With r²SCAN, we obtain for yttrium aluminum silicide (Y3Al2Si4) (P-6m2, no. 187) a total magnetic moment of 0.00 μB per formula unit.
With PBEsol, we obtain for VOS (Pmn21) (remark: another spin order may be lower) a magnetic moment of 0.71 μB per formula unit.